Computed values

The 151Eu Mössbauer spectrum of Ba2EuCu3O7 (Pmmm) was studied in r2SCAN, where its Eu isomer shift δ (vs. EuF<sub>3</sub>) equals 0.9 mm/s.
The Mössbauer hyperfine parameters of 151Eu in EuCrF<sub>6</sub> (Fm-3m) was studied in r2SCAN, where its Eu isomer shift δ (vs. EuF<sub>3</sub>) equals 0.3 mm/s.